First-principles data

formula  symmetry  functional  result
Rh2ZnAl  Fm-3m  DFT-r2SCAN  energy above hull (E_hull) 7 meV per atom; atomisation energy per atom 4.84 eV/atom; density of states at the Fermi energy 0.26 per eV per atom; band value of the electronic specific heat coefficient 2.44 mJ/(mol K²); mass density 9.37 g cm⁻³
LuMoGe  Pnma  PET-MAD, harmonic, on a structure that the potential relaxed and DFT didn't  upper edge divided by lower edge of the lowest-frequency gap in the phonon spectrum computed with a machine-learning force field (1 without a gap) 1.03; zero-point energy from a machine-learned potential 28.2 meV per atom; vibrational entropy at 298 K by a learned potential 105.3 J/(mol K)
YbAl2S4  Cccm  DFT-r2SCAN  entropy of lattice vibrations at 50 K 22.4 J/(mol K); entropy of lattice vibrations at 100 K 63.7 J/(mol K); entropy of lattice vibrations at 200 K 138.6 J/(mol K); entropy of lattice vibrations at 298 K 194.6 J/(mol K); entropy of lattice vibrations at 600 K 307.3 J/(mol K); entropy of lattice vibrations at 1000 K 394.8 J/(mol K)
La2FeGe3  Fmmm  DFT-r2SCAN  energy above hull (E_hull) 31 meV per atom; atomisation energy per atom 4.72 eV/atom; density of states at the Fermi energy 0.24 per eV per atom; band value of the electronic specific heat coefficient 3.42 mJ/(mol K²); mass density 6.65 g cm⁻³
Ba2Pd2Au  Immm  DFT-r2SCAN  energy above hull (E_hull) 37 meV per atom; atomisation energy per atom 3.81 eV/atom; density of states at the Fermi energy 0.43 per eV per atom; band value of the electronic specific heat coefficient 5.05 mJ/(mol K²); mass density 8.59 g cm⁻³; DFT+SOC formation energy -0.664 eV/atom
Ta3YN6  P2_1/m, No. 11  PBEsol, harmonic, at constant volume  harmonic lattice specific heat at 298 K computed with the PBEsol functional 184 J/(mol K)
CoMg3O4  Cmmm, No. 65  r²SCAN+U  entropy of lattice vibrations at 50 K 1.6 J/(mol K); entropy of lattice vibrations at 100 K 15.2 J/(mol K); entropy of lattice vibrations at 200 K 68.0 J/(mol K); entropy of lattice vibrations at 298 K 120.8 J/(mol K); entropy of lattice vibrations at 600 K 240.8 J/(mol K); entropy of lattice vibrations at 1000 K 338.4 J/(mol K)
calcite-type AlBO3  -  DFT-r2SCAN  entropy of lattice vibrations at 50 K 0.5 J/(mol K); entropy of lattice vibrations at 100 K 4.0 J/(mol K); entropy of lattice vibrations at 200 K 22.5 J/(mol K); entropy of lattice vibrations at 298 K 45.5 J/(mol K); entropy of lattice vibrations at 600 K 106.0 J/(mol K); entropy of lattice vibrations at 1000 K 162.0 J/(mol K)
Pu2PaF12  C2/m, No. 12  r²SCAN+U  energy above hull (E_hull) 21 meV per atom; density of states at the Fermi energy 0.61 per eV per atom; band value of the electronic specific heat coefficient 21.6 mJ/(mol K²); mass density 6.80 g cm⁻³; density of states at the Fermi level with spin-orbit coupling 0.57 per eV per atom
Ti5Ir4Pd  P4/mmm  DFT-r2SCAN  energy above hull (E_hull) 25 meV per atom; atomisation energy per atom 6.46 eV/atom; density of states at the Fermi energy 0.84 per eV per atom; band value of the electronic specific heat coefficient 19.8 mJ/(mol K²); mass density 12.31 g cm⁻³; DFT+SOC formation energy -0.855 eV/atom
SnAuBaGe2  I4mm, No. 107  DFT-r2SCAN  energy above hull (E_hull) 37 meV per atom; atomisation energy per atom 3.78 eV/atom; density of states at the Fermi energy 0.24 per eV per atom; band value of the electronic specific heat coefficient 2.85 mJ/(mol K²); mass density 8.01 g cm⁻³; DFT+SOC formation energy -0.501 eV/atom
InZr4PN2  P-6m2, No. 187  DFT-r2SCAN  energy above hull (E_hull) 56 meV per atom; atomisation energy per atom 6.20 eV/atom; density of states at the Fermi energy 0.29 per eV per atom; band value of the electronic specific heat coefficient 5.44 mJ/(mol K²); mass density 6.83 g cm⁻³
CoGe  Pnma, No. 62  DFT-r2SCAN  entropy of lattice vibrations at 50 K 2.6 J/(mol K); entropy of lattice vibrations at 100 K 13.6 J/(mol K); entropy of lattice vibrations at 200 K 37.2 J/(mol K); entropy of lattice vibrations at 298 K 54.6 J/(mol K); entropy of lattice vibrations at 600 K 87.8 J/(mol K); entropy of lattice vibrations at 1000 K 113.0 J/(mol K)
Bi2ScBa  C2/m, No. 12  r²SCAN+rVV10  energy above hull (E_hull) 91 meV per atom; atomisation energy per atom 3.78 eV/atom; density of states at the Fermi energy 0.28 per eV per atom; band value of the electronic specific heat coefficient 2.60 mJ/(mol K²); mass density 6.98 g cm⁻³; DFT+SOC formation energy -0.882 eV/atom
Tl5Mg3Cl12  P-62m  r²SCAN+rVV10  energy above hull (E_hull) 54 meV per atom; atomisation energy per atom 3.27 eV/atom; density of states at the Fermi energy 0.25 per eV per atom; band value of the electronic specific heat coefficient 12.0 mJ/(mol K²); mass density 4.88 g cm⁻³; DFT+SOC formation energy -1.577 eV/atom
GaTi6C  R-3, No. 148  PBEsol+DMFT at 600 K with a fixed double counting  magnetic-ion share of the DMFT DOS at the gap edge where that share is smaller (0 if gapless or if a wide band sets the gap) 0.00 %; electronic heat capacity coefficient by DMFT 25.6 mJ/(mol K²)